Computed values

Nb4VCu5 (P4/mmm) / GGA-PBEsol / conventional cell volume 140.4 Å³ / number of formula units Z 1 / volume per atom 14.04 Å³
Rb3CdH5 (I4/mcm) / mBEEF / conventional cell volume (36 atoms) 824.7 Å³
Pb3Si13 (R3m) / r2SCAN meta-GGA / conventional cell volume (hexagonal axes) 1116 Å³ / number of formula units Z 3
wolframite InTaO4 (P2/c) / AM05 / conventional cell volume 146.7 Å³ / number of formula units Z 2
Ti2WPt3 (P3m1) / GGA-PBEsol / conventional cell volume (Z = 1) 91.59 Å³
Ga2NP (P3m1) / GGA-PBE / conventional cell volume (Z = 1) 64.46 Å³
GaInN2 (P3m1) / DFT-LDA / conventional cell volume 52.25 Å³ / number of formula units Z 1 / volume per atom 13.06 Å³
Gd3ZnO (Pm-3m) / r2SCAN meta-GGA / conventional cell volume 110.2 Å³ / number of atoms in the cell 5
TaW2B6 (R-3m) / GGA-PBEsol / conventional cell volume (hexagonal axes, 27 atoms) 238.1 Å³ / volume per atom 8.818 Å³
Bi3SbS6 (P21/m) / r2SCAN+rVV10 / conventional cell volume 501.0 Å³ / number of formula units Z 2
Li2ZnSi2O6 (P2) / MACE-MPA-0 (machine-learned potential) / conventional cell volume (Z = 1) 142.5 Å³
AgCuHgGeS4 (I-4) / r2SCAN meta-GGA / conventional cell volume 342.7 Å³ / number of atoms in the cell 16 / volume per atom 21.42 Å³